DFT results

We ran r2SCAN with hybrid band edges on 4H-SiC covered by a-Er0.6La0.4O1.5 (remark: a learned potential made the glass; this method failed a lab check: barrier for electrons; 4f levels left out) and found that its conduction band offset (CBO, Er0.6La0.4O1.5 minus 4H-SiC) is 0.263 eV.
We ran r2SCAN+rVV10 with HSE06 band edges on a bcc Cr(110)/monoclinic As2Te3(001) stack (remark: this method failed a lab check: a barrier's change between two metals on one substrate) and found that its ΦBn is -0.110 eV and its ΦBp is 0.775 eV.
We ran r2SCAN+rVV10 with HSE06 band edges on a monoclinic CuAl(001)/chalcopyrite CuAlTe2(110) stack, lattice match 2 (remark: this method failed a lab check: a barrier's change between two metals on one substrate) and found that its ΦBn is 1.24 eV and its ΦBp is 0.868 eV.
We ran r2SCAN+rVV10 with HSE06 band edges on a film of Pb(111) on Ti-terminated tetragonal perovskite-type PbTiO3(100) and found that its ΦBn is 0.796 eV.
We ran r2SCAN+rVV10 with HSE06 band edges on a tetragonal TiAl3(101)/cubic Rb2SnCl6(111) stack (remark: this method failed a lab check: a barrier's change between two metals on one substrate) and found that its ΦBn is -0.29 eV and its ΦBp is 4.06 eV.
We ran r2SCAN+rVV10 with HSE06 band edges on ML ZrSe3 contacted by Co(0001) (remark: the sheet didn't stay whole; this method failed a lab check: a barrier's change between two contacts, against spectra) and found that its ΦBn is 0.253 eV and its ΦBp is 0.971 eV.
We ran r2SCAN+rVV10 with HSE06 band edges on a tetragonal TaO2(100)/rhombohedral RbSmS2(10-14) stack (remark: this method failed a lab check: a barrier's change between two metals on one substrate; 4f levels left out) and found that its ΦBn is 0.22 eV and its ΦBp is 2.87 eV.
We ran r2SCAN with HSE06 band edges on RhGe on diamond(111) (remark: this method failed its lab check) and found that its ΦBn is 4.24 eV and its ΦBp is 1.06 eV.
When the Ti3Cu4–Si(100) interface is calculated with r2SCAN with HSE06 band edges (remark: this method failed its lab check), the ΦBn is 0.34 eV and the ΦBp is 0.78 eV.
We ran HSE06 on interfacial Co_Ni in NiSi2(001)/Si(001) (1.69×10¹⁴ per cm²) (remark: an idealized interface; the same calculation in r2SCAN failed its lab check) and found that its Schottky barrier height for electrons, φBn is 0.33 eV and its ΦBp is 0.82 eV.
When GaN covered by a-Hf0.7Al0.3O1.85 is calculated with r2SCAN with hybrid band edges (remark: a learned potential made the glass; this method failed a lab check: barrier for electrons), the conduction band offset (CBO, Hf0.7Al0.3O1.85 minus GaN) is 2.26 eV.
When P4/nmm ZrSiS(001) on C2/c Y2MoO6(100) is calculated with r2SCAN+rVV10 with HSE06 band edges (remark: this method failed a lab check: a barrier's change between two metals on one substrate), the ΦBn is 0.45 eV and the ΦBp is 2.88 eV.
When Pm-3n Nb3Au(111) on P-3m1 Ge2Sb2Te5(0001) is calculated with r2SCAN+rVV10 with HSE06 band edges (remark: this method failed a lab check: a barrier's change between two metals on one substrate), the ΦBn is 0.47 eV and the ΦBp is -0.13 eV.
When a fluorite-type PtIn2(111)/hexagonal AlN(10-10) stack is calculated with r2SCAN+rVV10 with HSE06 band edges (remark: this method failed a lab check: a barrier's change between two metals on one substrate), the ΦBn is 2.87 eV and the ΦBp is 2.77 eV.
When a hexagonal PtSb(10-10)/orthorhombic SrSnO3(001) stack is calculated with r2SCAN+rVV10 with HSE06 band edges (remark: this method failed a lab check: a barrier's change between two metals on one substrate), the ΦBn is 0.62 eV and the ΦBp is 2.96 eV.
When amorphous Ta0.9Y0.1O2.4 on monolayer WS2 is calculated with r2SCAN with hybrid band edges (remark: a learned potential made the glass; this method failed its lab check), the conduction band offset (CBO, Ta0.9Y0.1O2.4 minus WS2) is 0.688 eV and the valence band offset (VBO, barrier for holes from WS2 into Ta0.9Y0.1O2.4) is 2.789 eV.